Simulation summary

BLYP run on L12 PdCu3 finished: volume of the unit cell = 54.68 Å³, number of atoms in the cell = 4